DFT results

Calculations on Co3BaO6 [C2/m, #12] with r2SCAN+U and PBEsol+U yield an electronic permittivity of 6.61, an ionic permittivity of 5.16, a refractive index of 2.57, a birefringence of 0.852, a reflectance below the gap of 0.194 and an electronic polarisability of 19.8 Å³ per formula unit.